DFT results

At the r2SCAN level, La2PdO4 in P4/ncc shows an energy above hull (E_hull) of 38 meV atom⁻¹, an energy of cohesion of 6.16 eV per atom and a volumetric mass density of 6.60 g/cc. Experiment gives La2PdO4 (I4/mmm) a density of 7.177 g/cm³ (powder, X-ray). At the r2SCAN level, Al₂MgZn₂ in I4/mmm, #139 shows a shear modulus of 32.3 GPa, an E-modulus of 84.5 GPa, a negative ratio of transverse to axial strain of 0.31, a volumetric mass density of 3.96 g/cc, a bulk modulus of 72.5 GPa and a universal elastic anisotropy (AU) of 1.3.